crystal, space group, functional, remark, result
PbAu2ZnGa, "P3m1, #156", r²SCAN, doubtful: it relaxed to a cell whose proportions differ from the given one's by over 8%, volume of the conventional unit cell 108.6 Å³; number of atoms in the cell 5; volume per atom 21.72 Å³
Sr5Ag, "P4/mmm, #123", HSE, -, volume of the unit cell 286.3 Å³; number of formula units Z 1; volume per atom 47.72 Å³
BaYTe2H, "P4/mmm, #123", PET-OMAD-S (machine-learned potential), -, cell volume V (5 atoms) 150.5 Å³
ZrTiPd2Si2, "P-4m2, #115", rSCAN, -, cell volume V 106.0 Å³; number of atoms in the cell 6
NaYbS2, R-3m, SevenNet-l3i5 (machine-learned potential), -, volume of the unit cell (hexagonal axes) 279.8 Å³; number of formula units Z 3
Mg2Cd6TeSSe6, "P1, #1", MACE-MPA-0 (machine-learned potential), -, cell volume 476.5 Å³; number of formula units Z 1
NiHf2, "Fm-3m, #225", GGA-PBE, -, unit cell volume 236.4 Å³; number of atoms in the cell 12
LaPdAl3, "I4mm, #107", GGA-PBE, -, conventional cell volume (10 atoms) 206.5 Å³
Gd3Si2S8Br, "C2/c, #15", PBE+U, -, conventional cell volume (56 atoms) 1280 Å³
NbMoWPt2Si6, "Cm, #8", r²SCAN, -, unit-cell volume 318.2 Å³; number of formula units Z 2
In3BN4, "Pm, #6", GFN1-xTB (tight binding), -, unit-cell volume 114.2 Å³; number of atoms in the cell 8
HfRhPdSn, "F-43m, #216", LDA, -, cell volume 265.3 Å³; number of atoms in the cell 16